| Formula | Symmetry | Functional | Result |
|---|---|---|---|
| CuZn7 | R-3m | GGA-PBEsol | cell volume V (hexagonal axes) 326.2 Å³; number of atoms in the cell 24 |
| BiSbS3 | Immm | PET-OMAD-S (machine-learned potential) | unit-cell volume (Z = 4) 475.2 Å³; volume per atom 23.76 Å³ |
| InAl3N3As | R3m | PET-OMat-S (machine-learned potential) | volume of the conventional unit cell (hexagonal axes, Z = 3) 349.6 Å³; volume per atom 14.57 Å³ |
| Al2AsSb | R3m | GGA-PBE | unit cell volume (hexagonal axes, 12 atoms) 321.9 Å³; volume per atom 26.82 Å³ |
| Mo2Co | I4/mcm | GGA-PBEsol | unit-cell volume 163.3 Å³; number of atoms in the cell 12 |
| Ag | P-3m1 | r2SCAN+rVV10 | volume of the unit cell (45 atoms) 788.9 Å³ |
| BaW2S6 | C2/m | HSE06 | cell volume V 452.5 Å³; number of atoms in the cell 18; volume per atom 25.14 Å³ |
| AcI2Br | Cmcm | r2SCAN+rVV10 | conventional cell volume 630.9 Å³; number of atoms in the cell 16 |